{"compound": "C11H5F4NO", "space_group": "P-1, triclinic", "method": "DFT-HSE06", "calculated minimum direct band gap [eV]": 3.47, "calculated band gap including spin-orbit coupling [eV]": 3.45}
{"compound": "BaRh2P2", "space_group": "C2/c, monoclinic", "method": "DFT-r2SCAN", "main component Vzz of the EFG tensor at P [×10²¹ V/m²]": -3.34, "(Vxx − Vyy)/Vzz at the P site": 0.22}
{"compound": "Ag2MgSnTe4", "space_group": "I-42m, tetragonal", "method": "r2SCAN+SOC", "SO split-off energy [eV]": 0.60, "magnitude of the valence-band spin splitting [meV]": 0.00, "valence-band spin-splitting coefficient α [eV Å]": 0.20, "spin splitting ΔCB [meV]": 0.00, "coefficient α of the linear-in-k spin splitting in the conduction band [eV Å]": 0.08}
{"compound": "RbKV2O6", "space_group": "C2/c, monoclinic", "method": "DFT-r2SCAN", "volume [Å^3/atom]": 17.8}
{"compound": "Nb4Ru5Zn", "space_group": "P4/mmm", "method": "DFT-r2SCAN", "CIELAB lightness L*": 80, "colour parameter a*": 1, "colour coordinate b*": -3, "C*ab": 3}
{"compound": "ZrPt2S2Te4", "space_group": "P3m1, trigonal", "method": "r2SCAN+rVV10", "lattice constant a [Å]": 3.843, "c [Å]": 17.04, "mass density [g cm⁻³]": 8.047, "⟨dNN⟩ [Å]": 2.668, "shortest Te nearest-neighbour distance [Å]": 2.647, "longest Te bond length in the first coordination shell [Å]": 2.882}
{"compound": "ordered Si0.5Ge0.125Sn0.375", "space_group": "R3m, rhombohedral", "system": "biaxially strained by +2% in the (0001) plane", "method": "PET-OMAD-S (machine-learned potential)", "lowest zone-center optical phonon frequency (negative if imaginary) [cm⁻¹]": 26.57}
{"compound": "VNi2Ge", "space_group": "P21/m, monoclinic", "method": "DFT-r2SCAN", "lattice constant a [Å]": 5.048, "unit cell dimension b [Å]": 3.793, "c [Å]": 5.213, "mass density [g cm⁻³]": 8.318, "⟨dNN⟩ [Å]": 2.391, "angle between the a and c axes of the conventional cell [deg]": 105.4}
{"compound": "TiNbCr", "space_group": "Imma, orthorhombic", "method": "DFT-r2SCAN", "main component Vzz of the EFG tensor at Ti [×10²¹ V/m²]": -0.99, "(Vxx − Vyy)/Vzz at the Ti site": 0.64, "size of the Ti NMR quadrupolar coupling CQ [MHz]": 5.89, "highest ν_NQR(Ti) [MHz]": 1.21, "main component Vzz of the EFG tensor at Nb [×10²¹ V/m²]": 5.42, "(Vxx − Vyy)/Vzz at the Nb site": 0.70}
{"compound": "Ag6AmF12", "space_group": "P-1, triclinic", "method": "DFT-r2SCAN", "distance to the convex hull [meV/atom]": 29, "E_coh per atom [eV per atom]": 3.41, "mass density [g cm⁻³]": 6.18, "SOC-corrected formation energy [eV per atom]": -1.843}
{"compound": "LiScSiO4", "space_group": "Pnma", "system": "at 300 K", "method": "DFT-r2SCAN", "third- to second-order force ratio F3/F2 in percent at classical thermal displacements": 14, "coherences' conductivity κC as a percentage of total lattice thermal conductivity": 13}
{"compound": "K4PaO5", "space_group": "P-1", "method": "DFT-r2SCAN", "μ_Pa [μB]": 0.06}